TlHgAsS3 (space group Cmce); r2SCAN+rVV10; phonon entropy at 50 K: 59.4 J/(mol K); phonon entropy at 100 K: 116.4 J/(mol K); phonon entropy at 200 K: 196.8 J/(mol K); phonon entropy at 298 K: 250.8 J/(mol K); phonon entropy at 600 K: 351.6 J/(mol K); phonon entropy at 1000 K: 427.2 J/(mol K)
WFeSi (space group F-43m, #216); r²SCAN; phonon entropy at 50 K: 3.0 J/(mol K); phonon entropy at 100 K: 14.4 J/(mol K); phonon entropy at 200 K: 42.9 J/(mol K); phonon entropy at 298 K: 66.6 J/(mol K); phonon entropy at 600 K: 114.9 J/(mol K); phonon entropy at 1000 K: 152.1 J/(mol K)